Computed values

GeLi$_2$Pd in F-43m, wavelength: 633, thickness: 10 by PBEsol → color coordinate a* -6, CIELAB yellow-blue coordinate b* 47, CIELAB chroma C*$_{ab}$ 47, solar absorptance of a flat surface 21 %, luminous transmittance in daylight (10 nm film) 71 %, energy width of the hyperbolic regime 0.00 eV